We ran HSE06 hybrid DFT on Zn2Al (space group #65) (at the lattice parameters of Ag2Al) and found that its lowest zone-center optical phonon frequency (negative if imaginary) is 50.56 1/cm.
We ran DFT (PBEsol) on NbCo3Al2 (space group P4/mmm) (at 20 GPa) and found that its lowest zone-center optical phonon frequency (negative if imaginary) is 154.0 1/cm.
When Cd3ZnSe4 (space group #160) (at a pressure of 3 GPa) is calculated with HSE06 hybrid DFT, the lowest zone-center optical phonon frequency (negative if imaginary) is 26.51 1/cm.
When Ruddlesden-Popper Ba2ZrO4 (space group #139) ([100] axis strained uniaxially by +1%) is calculated with DFT (PBEsol), the lowest zone-center optical phonon frequency (negative if imaginary) is 75.73 1/cm.
We ran r2SCAN meta-GGA on VMn3Ga2C2 (space group #156) and found that its lowest zone-center optical phonon frequency (negative if imaginary) is 91.55 1/cm.
When As5P3 (space group #156) ([11-20] axis strained uniaxially by +3%) is calculated with rVV10, the lowest zone-center optical phonon frequency (negative if imaginary) is 78.20 1/cm.
We ran r2SCAN+D3(BJ) on BiSBr (space group P21/m) and found that its lowest zone-center optical phonon frequency (negative if imaginary) is 27.32 1/cm.
When Hf2S2SeTe (space group #156) (at the lattice parameters of Ti2S2SeTe) is calculated with r2SCAN+rVV10, the lowest zone-center optical phonon frequency (negative if imaginary) is 31.51 1/cm.